[r²SCAN] Hf2TiCo2Pd2As4 (Pm): volume of the unit cell = 179.2 Å³, number of formula units Z = 1
[r2SCAN+rVV10] Y3Ni6Zn2 (Im-3m): volume of the unit cell = 681.6 Å³, number of atoms in the cell = 44
[SevenNet-l3i5 (machine-learned potential)] Ba3MoO6 (C2/m): volume of the unit cell = 353.8 Å³, number of formula units Z = 2
[PET-OMat-S (machine-learned potential)] Co3Cu4Al5 (Cmm2): volume of the unit cell = 317.0 Å³, number of atoms in the cell = 24, volume per atom = 13.21 Å³
[HSE06+D3] C4O2Se4 (P2_1/c): volume of the unit cell (Z = 2) = 408.6 Å³
[GGA-PBEsol] Ra4BiP3H4 (R3m): volume of the unit cell (hexagonal axes, Z = 3) = 997.3 Å³, volume per atom = 27.70 Å³
[r2SCAN+U] CuBe4O5 (P42/mmc): volume of the unit cell = 151.2 Å³, number of atoms in the cell = 20, volume per atom = 7.560 Å³
[MACE-MPA-0 (machine-learned potential)] BiSb3S3Te3 (Imm2) (remark: doubtful: it relaxed to a cell whose proportions differ from the given one's by over 8%): volume of the unit cell = 575.5 Å³, number of atoms in the cell = 20, volume per atom = 28.77 Å³
[Stillinger-Weber (force field)] Zn6S3SeTe2 (P3m1): volume of the unit cell (12 atoms) = 280.6 Å³, volume per atom = 23.38 Å³
[RPBE] MgZn3S4 (Pm): volume of the unit cell = 177.0 Å³, number of formula units Z = 1
[r²SCAN] ScSb15O24 (Pm): volume of the unit cell = 684.8 Å³, number of atoms in the cell = 40
[r2SCAN+U] Mn4Rh3O14 (P4_2/mnm): volume of the unit cell (42 atoms) = 410.3 Å³
[LDA] P-AuBr: volume of the unit cell (Z = 4) = 200.5 Å³, volume per atom = 25.06 Å³
[GGA-PBEsol] NbO (Pm-3m): volume of the unit cell (6 atoms) = 73.62 Å³, volume per atom = 12.27 Å³
[r²SCAN] NaZnBeF5 (C2/c): volume of the unit cell (32 atoms) = 363.8 Å³
[GFN1-xTB (tight binding)] Sn3Si (P-4m2): volume of the unit cell (4 atoms) = 122.6 Å³
[HSE06] AgBGeO4 (I-4): volume of the unit cell = 167.9 Å³, number of atoms in the cell = 14
[LDA] CaCdSi (P4/nmm): volume of the unit cell = 128.9 Å³, number of formula units Z = 2
[GGA-PBEsol] Co2PtSi6 (Immm): volume of the unit cell (Z = 2) = 243.7 Å³, volume per atom = 13.54 Å³
[r²SCAN] ScCo2 (P6_3/mmc): volume of the unit cell = 165.0 Å³, number of atoms in the cell = 12
[HSE03] WNi3 (Pmmn): volume of the unit cell (8 atoms) = 92.12 Å³, volume per atom = 11.51 Å³
[LDA] ScSeF (C2/m): volume of the unit cell (Z = 4) = 204.3 Å³
[r2SCAN+rVV10] Nd2BC (C2/m): volume of the unit cell (Z = 4) = 348.3 Å³
[LAK] alpha-Sc: volume of the unit cell = 51.38 Å³, number of atoms in the cell = 2